DFT results

compound  symmetry  functional  result
Nb2TiHfSi8  P2  rev-vdW-DF2  volume of the conventional unit cell (12 atoms) 180.3 Å³
Sn2HfSiO8  Pmmn  MACE-MPA-0 (machine-learned potential)  cell volume (24 atoms) 272.4 Å³; volume per atom 11.35 Å³
AlAs  Pa-3  r²SCAN  unit-cell volume (16 atoms) 338.3 Å³
BeZnTe2  R3m  HSE06  cell volume (hexagonal axes) 307.4 Å³; number of formula units Z 3
Rb2NiCl5  I4mm  LDA  volume of the conventional unit cell 412.2 Å³; number of formula units Z 2
KRb2CsH4  P4/mmm  LDA  volume of the unit cell 198.2 Å³; number of formula units Z 1
PbSnSeTe  P4/mmm  r²SCAN  volume of the conventional unit cell (4 atoms) 124.5 Å³
AgBiSTe  P4/nmm  PET-MAD-S 1.6 (machine-learned potential)  unit cell volume (Z = 2) 207.2 Å³
wurtzite CdTe  P63mc  r²SCAN  volume of the unit cell 141.2 Å³; number of formula units Z 2; volume per atom 35.29 Å³
PbGe9  I-4m2  r²SCAN  unit cell volume (20 atoms) 489.5 Å³
Au2SrSe4  I41/a  SevenNet-0 (machine-learned potential)  unit cell volume (28 atoms) 767.0 Å³
orthorhombic MnTbO3  -  r2SCAN+U  cell volume V 228.8 Å³; number of formula units Z 4
Ca3NbSn2O9  P-3m1  HISS  conventional cell volume 191.4 Å³; number of formula units Z 1
Ga5PAs4  Cm  r²SCAN  cell volume V (20 atoms) 444.3 Å³; volume per atom 22.22 Å³
CsMg4Sb3  P4/mmm  r²SCAN  cell volume (8 atoms) 258.8 Å³
Nb2ZrSi6  C222  PET-MAD-S 1.6 (machine-learned potential)  volume of the conventional unit cell 272.1 Å³; number of atoms in the cell 18